First-principles data

Cu2ZnGeSe2S2 (space group Fmm2, No. 42) was studied in r2SCAN + SOC (remark: The undoped crystal's own electrons and holes change the coefficient by 10 μV/K or more up to 10¹⁸ per cm³ at 600 K and up to 10¹⁹ at 900 K, and the second set's often at heavier doping and lower temperature too. Those values, of which some even have their sign reversed, hang on the gap, and on giving electrons and holes the same relaxation time. r2SCAN usually makes a gap too narrow. HSE06 gives these bands a gap of 1.13 eV), where its undoped electrical conductivity over relaxation time along the c axis at 300 K equals 0.00051 ×10¹⁸ per Ω m s, its undoped electrical conductivity over relaxation time along the c axis at 600 K equals 0.070 ×10¹⁸ per Ω m s and its undoped electrical conductivity over relaxation time along the c axis at 900 K equals 0.49 ×10¹⁸ per Ω m s.
TaVP (space group P-62m) was studied in r2SCAN meta-GGA, where its absolute value of the nuclear quadrupole coupling constant of vanadium equals 1.51 MHz and its highest pure quadrupole resonance frequency of vanadium equals 0.317 MHz.
Within r2SCAN meta-GGA, Y3ScS6 (space group P21/m, No. 11) is found to have a Sc-site V_zz of 1.33 ×10²¹ V/m², a (V_xx − V_yy)/V_zz at the Sc site of 0.73, an absolute value of the nuclear quadrupole coupling constant of scandium of 7.10 MHz and a highest pure quadrupole resonance frequency of scandium of 1.44 MHz.
NaPuWO4(SeO4) (space group I-4, No. 82) was studied in r2SCAN meta-GGA, where its energy above the convex hull equals 72 meV atom⁻¹, its cohesive energy (E_coh) equals 5.26 eV atom⁻¹, its D_calc equals 6.90 g/cm³ and its formation energy with SOC equals -2.102 eV atom⁻¹.
Within HSE06 hybrid DFT, K6OBr2Cl2 (space group C2/m, No. 12) is found to have a calculated smallest direct gap of 2.81 eV and a calculated band gap in the presence of spin-orbit coupling of 2.81 eV.
SiO2 (space group Imma, No. 74) was studied in r2SCAN meta-GGA, where its energy above the convex hull equals 25 meV atom⁻¹, its cohesive energy (E_coh) equals 6.45 eV atom⁻¹ and its D_calc equals 1.67 g/cm³. In the lab, SiO2 (phase not stated) shows a cohesive energy of 6.13 eV per atom and a density of 2.66 g/cm³ (298 K).
Within r2SCAN meta-GGA, TiCrAs2 (space group P-3m1, No. 164) is found to have an atomic volume of 17.1 Å³/atom.
Within r2SCAN+D3(BJ), AgCd2GaSe4 (space group Cm) (+2% biaxial strain in the (010) plane, other dimensions held) (remark: doubtful: the gap is so narrow that the bands may be crossed or inverted) is found to have a calculated E_gap of 0.02 eV. In experiments on unstrained AgCd2GaSe4 (phase not stated), the band gap is 1.74 eV (77 K, approximate value).
Within r2SCAN + SOC, KAc2PaSe6 (space group R3, No. 146) is found to have a valence-band spin splitting Δ_v of 51 meV, a k-linear spin-splitting coefficient of the valence band of 0.30 eV Å and a conduction-electron spin splitting of 32 meV.
Within r2SCAN+D3(BJ), BeHgZn2S4 (space group I-42m) is found to have an electron band mass of 0.24 m₀.
TiRh8Sn2 (space group Immm, No. 71) was studied in HSE06 hybrid DFT, where its calculated E_gap equals 0.00 eV.
F-43m SiGe(110) on Pca21 Bi2MoO6(100) was studied in r2SCAN+rVV10 with HSE06 band edges, where its band offset VBM(SiGe) − VBM(Bi2MoO6) equals 2.60 eV and its band offset CBM(SiGe) − CBM(Bi2MoO6) equals 0.56 eV.